According to r2SCAN meta-GGA, Li2PtGa (space group F-43m) has a phonon entropy S_ph(50 K) of 13.6 J/(mol K), a phonon entropy S_ph(100 K) of 38.4 J/(mol K), a phonon entropy S_ph(200 K) of 81.6 J/(mol K), a phonon entropy S_ph(298 K) of 114.4 J/(mol K), a phonon entropy S_ph(600 K) of 178.8 J/(mol K) and a phonon entropy S_ph(1000 K) of 228.8 J/(mol K).
At the r2SCAN+rVV10 level, AgAlGeSe4 (space group I-4) shows a C_v(50 K) of 63.0 J/(mol K), a C_v(100 K) of 111.3 J/(mol K), a C_v(200 K) of 150.5 J/(mol K), a C_v(298 K) of 162.4 J/(mol K), a C_v(600 K) of 171.5 J/(mol K) and a C_v(1000 K) of 173.6 J/(mol K).